Computed values

| Formula | Symmetry | Method | Result |
|---|---|---|---|
| ordered PdSe₀.₅S₀.₅ | Cccm, orthorhombic | r²SCAN+rVV10 | volume of the conventional unit cell (96 atoms) 1774 Å³; volume per atom 18.48 Å³ |
| Sr₂Zn₃Al | P6̄m2, hexagonal | DFT (r2SCAN) | volume of the conventional unit cell (6 atoms) 152.5 Å³ |
| Zr₄I₈Br₃Cl | Cm, monoclinic | rev-vdW-DF2 | volume of the conventional unit cell (32 atoms) 1134 Å³; volume per atom 35.45 Å³ |
| Cs₂LiSbIBr₅ | Cm, monoclinic | DFT-PBE | volume of the conventional unit cell 805.7 Å³; number of formula units Z 2; volume per atom 40.29 Å³ |
| Pd₂Ni₂GeSi₃ | Pm, monoclinic | DFT-PBE | volume of the conventional unit cell 112.2 Å³; number of atoms in the cell 8 |
| Y7S | Cmcm | DFT (r2SCAN) | volume of the conventional unit cell 955.5 Å³; number of atoms in the cell 32 |
| Rb₂Sc₂As₂O | I4/mmm, tetragonal | r²SCAN+rVV10 | volume of the conventional unit cell (14 atoms) 336.6 Å³; volume per atom 24.04 Å³ |
| ordered Sn₀.₂₅Si₀.₇₅C | P4̄3m, cubic | DFT-PBE | volume of the conventional unit cell (8 atoms) 94.58 Å³ |
| ScFeC2 | Amm2 | SOGGA11 | volume of the conventional unit cell 86.88 Å³; number of formula units Z 2 |
| CoMoTe₄ | R3m, rhombohedral | r²SCAN+rVV10 | volume of the conventional unit cell (hexagonal axes, Z = 3) 437.2 Å³ |
| BaSr2In2As4 | C2/m | r²SCAN+rVV10 | volume of the conventional unit cell 522.4 Å³; number of formula units Z 2; volume per atom 29.02 Å³ |
| MgSnS2 | Pmm2 | DFT (r2SCAN) | volume of the conventional unit cell (12 atoms) 258.2 Å³ |